Simulation summary

crystal; symmetry; system; method; exchange splitting of the conduction band minimum from G0W0 on top of r2SCAN [eV]; valence band edge spin splitting (G0W0 on r2SCAN) [eV]
BiFeO4; P2/c; start: r²SCAN; G0W0 from r2SCAN; 0.00; 0.00